Q: What does DFT (r2SCAN) give for Ba4Cu5Ag (space group C2/m) (remark: the magnetic order is undecided)?
A: The net moment is 0.36 μB/formula unit.